SnWO$_4$ (tin tungstate) (space group I4$_1$/a, no. 88) was studied in r²SCAN, where its optical dielectric constant equals 5.50, its lowest zone-centre optical mode frequency equals -61 cm-1 and its max. Gamma-point phonon frequency (incl. LO/TO splitting) equals 900 cm-1.

Cs2 Cu1 F6 (space group I4/mmm, no. 139) was studied in GGA-PBE, where its computed direct band gap equals 0.18 eV.